First-principles data

compound, symmetry, method, ρλ figure of merit [10⁻¹⁶ Ω m²], ρλ figure of merit along the optimum axis [10⁻¹⁶ Ω m²], resistivity scaling figure of merit ρ0 × λ (worst axis) [10⁻¹⁶ Ω m²], transport spin polarisation Pt (negative for minority spin) [%]
ScZrN₂, "R-3m, rhombohedral", r²SCAN, 10.6, 10.6, 10.7, 0.00